At the DFT-r2SCAN level, CsCuH4 in P4/mmm shows a volume of the conventional unit cell of 113.3 Å³ and a number of formula units Z of 1. At the r2SCAN+rVV10 level, hexagonal MoNb2Te4 in No. 176 shows a volume of the conventional unit cell (Z = 6) of 1071 Å³.